Computed values

V12FeAl3 in Pmmm, #47 by DFT-r2SCAN → plasma frequency 2.44 eV, rms Fermi velocity 1.72 ×10⁵ m/s, resistivity times mean free path 15.6 ×10⁻¹⁶ Ω m², lowest plasma frequency 2.27 eV, highest plasma frequency 2.68 eV, resistivity times mean free path along best axis 12.9 ×10⁻¹⁶ Ω m²
BaGd2ZnO5 in Pnma by DFT-r2SCAN → bulk over shear modulus 2.17, longitudinal sound speed 5.28 km/s, transverse sound speed 2.82 km/s, mean sound speed 3.15 km/s, Debye temperature 387 K, minimum lattice thermal conductivity 1.0 W/(m K)
CsInGe in P4/nmm, #129 by DFT-r2SCAN → states at the Fermi level 0.18 per eV per atom
Sr2HfTiO6 in Fm-3m, #225 by DFT-r2SCAN → gap slope with pressure 16.6 meV/GPa, calculated gap slope with log volume -3.01 eV, calculated least direct gap slope with log volume -3.01 eV, hydrostatic bulk modulus 182 GPa
AlB2N2P in I-4m2, #119, at 20 gigapascals by DD-r²SCANH → calculated smallest direct gap 2.255 eV
BaFeAtO6 in P312, #149 by r²SCAN+U → distance to the next valence band of its spin 0.05 eV
MoGa4 in Im-3m by DFT-r2SCAN → interband ε2 (0.5 eV) 13, interband ε2 (0.75 eV) 12, interband ε2 (1 eV) 11, interband ε2 (1.25 eV) 11, interband ε2 (1.5 eV) 11, interband ε2 (2 eV) 13
Sc3Ir2Ga4 in C2/m by DFT-r2SCAN → energy of formation -0.87 eV/atom